DFT results

| Crystal | Space group | System | Theory | Remark | Result |
|---|---|---|---|---|---|
| CaGaH₅ | P2₁ | - | PBEsol | - | calculated direct gap Eg,dir 2.617 eV |
| Ti3Rh4Si | Pmma | - | r2SCAN | - | N(EF) 0.72 per eV per atom |
| ordered Mg₀.₅Cd₀.₅GeP₂ | I4̄ | - | the study of doping limits (r²SCAN, against HSE06's band edges) | - | n-type doping limit below the conduction band minimum 0.43 eV; Fermi-level limit for hole doping, measured upward from the top of the valence band 0.30 eV; lower of the two doping limits, each measured into the gap from its band edge 0.30 eV |
| Sc₂Nb₂C₃ | C2/m | - | r2SCAN | - | unsigned quadrupole coupling constant (QCC) of Nb 105 MHz; frequency of the uppermost Nb NQR line 17.1 MHz |
| La4Si2Sb | I-42d | 121Sb Mössbauer spectrum | r2SCAN | - | isomeric shift of Sb referred to InSb 1.15 mm/s; Sb quadrupole coupling constant -3.15 mm/s; principal EFG component Vzz at the Sb site 7.18 ×10²¹ V/m²; antimony electric field gradient (EFG) asymmetry parameter 0.00 |
| Gd₂MnSbO₇ | Imma | - | r²SCAN+U shifted to the HSE06 gap | - | calculated offset of the absorption onset above the band gap 0.73 eV; optical absorption edge at 10 μm⁻¹ (direct transitions only) 3.85 eV; α_direct at λ = 589 nm 0.036 per μm; theoretical maximum power conversion efficiency of a 0.5 μm thick solar cell from direct absorption 9.0 % |
| spinel ZnCr2S4 | Fd-3m | - | MS2 | - | modulus of elasticity in shear (isotropic) 45.2 GPa; Young's modulus (isotropic average) 118 GPa; Poisson's ratio (polycrystalline average) 0.299; elastic constant C11 145 GPa; elastic constant C12 74.1 GPa; elastic constant C13 74.1 GPa |
| Zn₃BeS₄ | R3m | - | r2SCAN | signs depend on the cell's orientation | piezoelectric strain tensor component d15 0.9 pC/N; piezoelectric strain tensor component d22 0.5 pC/N; piezoelectric strain tensor component d31 0.5 pC/N; piezoelectric strain tensor component d33 -0.9 pC/N |
| FrH₂ | C2/m | - | r²SCAN+rVV10 | - | per-atom electron population of the occupied H(1s) states 1.3; H 1s-band center vs. VBM (occupied states) -2.99 eV |
| chalcopyrite BeSiAs₂(101) surface | - | terminated by half a plane of As, with Be beneath, from the bulk band edges | HSE06 | - | CBM depth below vacuum 3.4 eV |
| beta-PbO | Pbcm | - | r2SCAN | - | hole Fröhlich coupling constant 6.1; Fröhlich α for electrons 1.3 |
| Ti₃Ta₂Nb₃ | Immm | - | r2SCAN | - | E_form 0.1 eV atom⁻¹ |
| ZrCo₃Al₂ | P4/mmm | - | r2SCAN | - | interband ε2 at 3 eV 13; interband ε2 at 5 eV 12 |
| AuMnS2 | P2/c | - | r2SCAN | doubtful: it relaxed to a cell whose proportions differ from the given one's by over 8% | volume 19 Å3/atom |
| V₅Al₄ | I4/mmm | - | PET-OMat-S (machine-learned potential) | - | E_form -0.2 eV atom⁻¹ |
| C20H16N2 | P21 | - | r²SCAN+rVV10 | - | per-atom electron population of the occupied C(2p) states 2.8; C 2p-band center vs. VBM (occupied states) -5.65 eV; per-atom electron population of the occupied H(1s) states 0.7; H 1s-band center vs. VBM (occupied states) -6.83 eV; per-atom electron population of the occupied N(2p) states 3.1; N 2p-band center vs. VBM (occupied states) -6.74 eV |